Crystal	Symmetry	Functional	Remark	Calculated excitation energy of the lowest bright exciton (using the G0W0 quasiparticle gap) [eV]
Er₄F₂₁INa₃O₃Rb₇	R3m	the Bethe-Salpeter equation (on r2SCAN's bands, from G0W0's gap)	4f levels left out	6.08